Computed values

Compound; Space group; Method; Atomic volume [Å3/atom]
LaCr₄C₄; I4/m, no. 87; DFT (r2SCAN); 12
Zr₂Cu₂SnSiP₂; P4̄m2, no. 115; DFT (r2SCAN); 16